r²SCAN+rVV10 gives monoclinic KSb2F7 in P21/c an avg. Bader vol. (K) of 18.4 Å^3, an avg. Bader vol. (Sb) of 18.2 Å^3 and an avg. Bader vol. (F) of 14.9 Å^3.